Computed values

| formula | space group | theory | result |
|---|---|---|---|
| WSI4 | I4 | r2SCAN+D4 | energy gain from the polar distortion 52.9 meV atom⁻¹ |
| K2Pb(OH)6 | R-3 | r2SCAN+rVV10 | energy gain from the polar distortion 0.0 meV atom⁻¹; energy barrier for polarization reversal 0.0 meV atom⁻¹ |
| SrTa<sub>2</sub>V<sub>2</sub>O<sub>11</sub> | Cm, #8 | r2SCAN, an upper bound | energy gain from the polar distortion 6.1 meV atom⁻¹; energy barrier for polarization reversal 6.1 meV atom⁻¹ |
| SrAl2O4 | P63 | r2SCAN, an upper bound | energy gain from the polar distortion 3.0 meV atom⁻¹; energy barrier for polarization reversal 3.0 meV atom⁻¹ |
| magnesium hydroxyfluoride (Mg(OH)F) | Pnma, #62 | r2SCAN+rVV10 | energy gain from the polar distortion 0.0 meV atom⁻¹; energy barrier for polarization reversal 0.0 meV atom⁻¹ |
| TlNbOBr<sub>4</sub> | C2, #5 | vdW-DF-cx | energy gain from the polar distortion 5.8 meV atom⁻¹; energy barrier for polarization reversal 5.8 meV atom⁻¹ |
| trilithium hexafluoroaluminate (Li<sub>3</sub>AlF<sub>6</sub>) | R3, #146 | r2SCAN, an upper bound | energy gain from the polar distortion 9.3 meV atom⁻¹; energy barrier for polarization reversal 21.9 meV atom⁻¹ |
| RaBaNb<sub>2</sub>O<sub>7</sub> | Cmc2<sub>1</sub>, #36 | r2SCAN, an upper bound | energy gain from the polar distortion 2.2 meV atom⁻¹; energy barrier for polarization reversal 2.2 meV atom⁻¹ |